First-principles data

BaCuN (C2/c, no. 15), free holes by r2SCAN + SOC (remark: The undoped crystal's own electrons and holes change the coefficient by 10 μV/K or more up to 10²⁰ per cm³ at 300 K, up to 10²⁰ at 600 K and up to 10²¹ at 900 K, and the second set's often at heavier doping and lower temperature too. Those values, of which some even have their sign reversed, hang on the gap, and on giving electrons and holes the same relaxation time. r2SCAN can close a real gap. HSE06 gives these bands a gap of 0.55 eV) → maximum PF/τ at 300 K with a Seebeck coefficient of at least 100 μV/K in magnitude 3.0 ×10¹⁰ W/(m K² s), maximum PF/τ at 600 K with a Seebeck coefficient of at least 100 μV/K in magnitude 8.3 ×10¹⁰ W/(m K² s)
Pd3V2S8 (P-3m1), sheet, 3 layers by r2SCAN+D3(BJ) → cleavage energy Ecl 0.49 J m-2
Sc2Ag2Al (Cmmm) by r2SCAN → net magnetic moment μ 0.10 Bohr magnetons per atom
AgRhPuO6 (C2/c, no. 15) by r2SCAN → mean Bader basin volume V_Bader of Ag 15.6 Å³, mean Bader basin volume V_Bader of Rh 11.2 Å³, mean Bader basin volume V_Bader of Pu 13.4 Å³, mean Bader basin volume V_Bader of O 12.6 Å³
MoPd5 (Cmmm, no. 65) by r2SCAN → C44 97.2 GPa, C55 115 GPa, C66 102 GPa
Pd3Ga2Al8 (Cmmm, no. 65) by r2SCAN → C11 166 GPa, C12 87.5 GPa, C13 69.4 GPa, C22 115 GPa, C23 97.0 GPa, C33 155 GPa
CaCoGe3 (I4mm, no. 107) by r2SCAN → electric field gradient Vzz at Ca 0.56 ×10²¹ V/m², electric field gradient asymmetry η at the calcium nucleus 0.00, magnitude of the Ca quadrupole coupling constant 0.550 MHz, highest-frequency Ca NQR line 0.118 MHz, electric field gradient Vzz at Co -0.41 ×10²¹ V/m², electric field gradient asymmetry η at the cobalt nucleus 0.00
Rb4PbU3S12 (Im-3m, no. 229) by r2SCAN+rVV10 → energy above the convex hull 68 meV/atom, cohesion energy 4.42 eV/atom, density 4.85 g/cm³, heat of formation with spin-orbit effects included -1.364 eV/atom
cubic CsFeO2 by r2SCAN+U with independent particles and r2SCAN+U's gap, at long wavelengths → Δn(ω→0) in the IPA 0.000, static refractive index in the independent-particle approximation 1.96
CaAu3Ge2 (C2/m, no. 12) by r2SCAN → ε″ (interband, 0.5 eV) 58, ε″ (interband, 0.75 eV) 46, ε″ (interband, 1 eV) 40, ε″ (interband, 1.25 eV) 27, ε″ (interband, 1.5 eV) 24, ε″ (interband, 2 eV) 25
SnGe2F6 (C2/c, no. 15) by r2SCAN+rVV10 shifted to the HSE06 gap → index of refraction at 64° to the a-axis for a wavelength of 589 nm 1.80, RI at 589 nm (along b) 1.81, refractive index n for 589 nm light polarised at 21° to the c axis 1.84
PdSnGe (Cmce, no. 64) by r2SCAN → ΔHf -0.20 eV/atom
Ba7SrTi8O24 (I4mm) by r2SCAN (remark: has imaginary modes) → wavenumber of the most imaginary phonon mode -118 cm-1, maximum phonon frequency 785 cm-1
TbScGe (I4/mmm, no. 139) by r2SCAN → shortest Sc–Ge bond length 2.90 Å, shortest Tb–Ge bond length 3.04 Å
Sn2WO5 (P21/c), at 300 K by r2SCAN+rVV10 → ω at 50% κph accumulation 30 cm-1, ω at 90% κph accumulation 185 cm-1
SnNb2O6 (C2/c), In on Sn's site by DD-RSH-CAM → ε(0/+1) − Ev 1.18 eV, Ec − ε(0/+1) 1.65 eV, ε(-1/0) − Ev 1.53 eV, Ec − ε(-1/0) 1.30 eV
Ba2SnN2 (Cmce, no. 64) by HSE06 → calculated Eg 0.00 eV
Na2Ru(OH)6 (P-3) by r2SCAN+rVV10 → ab-plane hole mass 14 m₀, hole mass parallel to the c-axis 12 m₀
MgNi2AsO6 (P1, no. 1), T/K = 600 by r2SCAN+U → frequency at 50% cumulative lattice thermal conductivity for 100 nm grains 112 cm-1, frequency at 90% cumulative lattice thermal conductivity for 100 nm grains 247 cm-1
Ag2S (Ama2, no. 40) by r2SCAN shifted to the HSE06 gap → refractive index in the long-wavelength limit 2.67, electronic dielectric constant 7.15, index of refraction at 589 nm 2.86, Δn (long-wavelength limit) 0.192, Δn at 589 nm 0.196, lowest photon energy with direct absorption coefficient α_dir ≥ 1 μm⁻¹ 1.49 eV [observed: Ag2S (P21/c): refractive index = 3.55 (at 589 nm, only one index listed)]
LiCuVF6 (P312) by CHGNet 0.3.0 (machine-learned potential) → lowest zone-centre optic mode frequency (negative when imaginary) 109.4 cm-1
Sr2ZrPt7Ge3 (I-4m2, no. 119) by r2SCAN → magnitude of the Zr quadrupole coupling constant 3.26 MHz, highest-frequency Zr NQR line 0.979 MHz
CaMgNi4 (F-43m) by r2SCAN → unscreened Drude plasma energy 3.36 eV, lowest plasmon energy 8.77 eV, quasi-static Q_LSPR (−ε1/ε2) at 633 nm 0.55, solar absorptivity of the opaque material 35 %, luminous transmittance of a 10 nm thick film 30 %, mean imaginary dielectric constant ε₂ due to interband transitions at wavelengths of 800 to 2500 nm 49
Hf2FeZn (P4/mmm, no. 123) by r2SCAN → ε″ (interband, 0.5 eV) 33, ε″ (interband, 0.75 eV) 30, ε″ (interband, 1 eV) 24, ε″ (interband, 1.25 eV) 20, ε″ (interband, 1.5 eV) 20, ε″ (interband, 2 eV) 19
CdSnO2 (P21/m), (100) surface, 11.9 Å film by r2SCAN → mean nearest-neighbor separation 2.116 Å, slab thickness d between the centres of the outermost atoms 11.65 Å, separation of the closest pair of atoms 1.993 Å
BaYAuTe2S (Cmcm, no. 63) by r2SCAN+rVV10 and r2SCAN → centre of the most intense infrared absorption band 122 cm-1, band strength A of the most intense IR absorption 392 km/mol, ΣI_IR 1691 km/mol, highest infrared-active longitudinal optical mode frequency 246 cm-1
Ga5As4Sb (I-4m2) by GFN1-xTB (tight binding) → lowest zone-centre optic mode frequency (negative when imaginary) 31.88 cm-1
ordered PtTe0.5Se1.5 (C2/m, no. 12), free holes by HSE06 + SOC → Seebeck coefficient S at T = 600 K and doping concentration 1e+18 cm⁻³ -84 uV/K, Seebeck coefficient S at T = 600 K and doping concentration 1e+19 cm⁻³ 158 uV/K, Seebeck coefficient S at T = 600 K and doping concentration 1e+20 cm⁻³ 226 uV/K, Seebeck coefficient S at T = 600 K and doping concentration 1e+21 cm⁻³ 50 uV/K
famatinite Cu3SbS4 by PBEsol + SOC → λ 0.25, share of the total EPC constant due to the three lowest-frequency phonon branches 18 %, SC transition temperature (Tc) 0.00 K, anisotropic Tc 0.00 K, Sommerfeld constant γ including the electron-phonon factor (1 + λ) 5.8 mJ/(K² mol of formula units), spin-summed density of states at the Fermi energy 0.24 per eV per atom
Cs4Na2La2H3F9 (Pm-3m) by HSE06 → calculated Eg 4.25 eV
CaSnGe2O6 (C2/c, no. 15) by r2SCAN → electric field gradient Vzz at Ge -11.2 ×10²¹ V/m², electric field gradient asymmetry η at the germanium nucleus 0.92, magnitude of the Ge quadrupole coupling constant 53.2 MHz, highest-frequency Ge NQR line 8.22 MHz
Pd12Cu3Ag (P4/mmm, no. 123) by r2SCAN → ρλ product along the least favorable axis 7.69 ×10⁻¹⁶ Ω m²